TiMn2Si (space group P4/mmm, tetragonal) by DFT (r2SCAN) => field gradient Vzz (Mn) -4.36 ×10²¹ V/m², field gradient's asymmetry (Mn) 0.08, quadrupole coupling size (Mn) 34.8 MHz, highest NQR line (Mn) 10.4 MHz, field gradient Vzz (Ti) -2.66 ×10²¹ V/m², field gradient's asymmetry (Ti) 0.00
AuPd2Mg3Gd2La (space group Amm2, orthorhombic) by DFT (r2SCAN) => formation energy -0.66 eV per atom
RaAmP2O8 (space group C2/c, monoclinic) by DFT (r2SCAN) => volume 13.3 Å³ per atom
tetragonal YOF by DFT (r2SCAN) => mean linear thermal expansion (100 K) 6.7 ppm/K, mean linear thermal expansion (200 K) 11.3 ppm/K, mean linear thermal expansion (300 K) 13.0 ppm/K, mean linear thermal expansion (400 K) 13.8 ppm/K, mean linear thermal expansion (500 K) 14.2 ppm/K, mean linear thermal expansion (700 K) 14.5 ppm/K
Ni3Pt4Co (space group I4/mmm, tetragonal), at p = 4.5 GPa by WC => magnetic moment 0.65 μB per atom
V2HfN (space group P4/nmm, tetragonal) by DFT (r2SCAN) => density of states within about 0.2 eV of the Fermi level 0.848 states/eV per atom
SnGa2MgN4 (space group Pmm2, orthorhombic), -2.4% uniaxial strain parallel to [010] by DFT (r2SCAN) => volume 12.5 Å³ per atom
FeLaGe2O7 (space group P21/c, monoclinic) by hybrid DFT (HSE06) => computed band gap 4.05 eV
CrIn2F4 (space group P2/m, monoclinic) by r²SCAN+U+rVV10 => quadrupole coupling size (Cr) 38.6 MHz, highest NQR line (Cr) 19.8 MHz
CuN2F2 (space group C2/m, monoclinic) by r²SCAN+rVV10 => energy above hull 73 meV/atom, cohesive energy 4.16 eV/atom, density 3.14 g/cm³
Ti2ZrHfTe8 (space group P2/m, monoclinic), SL with (m, n) = (2, 2) by vdW-DF-C09 => computed band gap 0.00 eV
SnLa7Cl12 (space group R-3, rhombohedral) by r²SCAN+rVV10 => mean Bader charge (La) 1.57 e, mean Bader charge (Sn) -1.73 e, mean Bader charge (Cl) -0.77 e